First-principles data

At the PBEsol level, ZnNiY₂Si₂ in Pmm2, #25 (at 10 GPa) (remark: doubtful: it relaxed to a cell whose proportions differ from the given one's by over 8%) shows a lowest zone-center optical phonon frequency (negative if imaginary) of 129.9 cm⁻¹. According to HSE06, Sn on Bi's site in CaBi2Ta2O9 in Cmc21 has an ε(-/+) − Ev of 2.47 eV and an Ec − ε(-/+) of 1.78 eV. At the HSE06 level, NpAgKTe₃ in Cmcm, #63 shows a calculated electronic band gap of 1.3 eV. According to r2SCAN with HSE06 band edges, the Li_Ca defect in GaCa₆N₅ in P6₃/mcm, #193 has a PL FWHM (300 K, electron capture, initial charge 0) of 0.39 eV.